First-principles data

crystal	symmetry	method	volume of the conventional unit cell (Z = 4) [Å³]	volume per atom [Å³]
GaV2O4	I41/amd	r2SCAN meta-GGA	292.0	10.43